We ran DFT (r2SCAN) on SrOsF6 (P-1) and found that its net magnetic moment is 0.00 μB per formula unit.